Simulation summary

| formula | symmetry | theory | remark | result |
|---|---|---|---|---|
| ordered Na0.75Li0.25S | P-6m2 | DFT-PBEsol | - | unit-cell volume (8 atoms) 163.8 Å³ |
| CsRbHgTe | P4/nmm | PET-OMAD-S (machine-learned potential) | - | unit-cell volume 322.3 Å³; number of formula units Z 2 |
| TaNb2Se4 | C2/m | DFT-r2SCAN | - | unit-cell volume (14 atoms) 282.1 Å³; volume per atom 20.15 Å³ |
| TaVPt2 | Fmmm | DFT-r2SCAN | - | unit-cell volume (16 atoms) 241.2 Å³ |
| zircon-type ScPO4 | - | DFT-HSE06 | - | unit-cell volume 251.8 Å³; number of formula units Z 4; volume per atom 10.49 Å³ |
| Sc2HfS5 | C2/m | r²SCAN+rVV10 | - | unit-cell volume 351.5 Å³; number of formula units Z 2 |
| W2IrCo2Si4 | P3m1 | DFT-HSE06 | - | unit-cell volume (9 atoms) 129.6 Å³ |
| RuCo3Al4 | P4/mmm | optPBE-vdW | - | unit-cell volume 97.58 Å³; number of atoms in the cell 8 |
| Si8Se3S | Cm | rev-vdW-DF2 | doubtful: it relaxed to a cell whose proportions differ from the given one's by over 8% | unit-cell volume 539.3 Å³; number of formula units Z 2; volume per atom 22.47 Å³ |
| InNaO | P4/mmm | DFT-PBEsol | - | unit-cell volume 49.82 Å³; number of formula units Z 1; volume per atom 16.61 Å³ |
| ordered Hf0.5Zr0.5O2 | I-4m2 | DFT-r2SCAN | - | unit-cell volume (12 atoms) 169.2 Å³ |
| rock-salt LaS | Fm-3m | DFT-PBEsol | - | unit-cell volume 195.4 Å³; number of formula units Z 4 |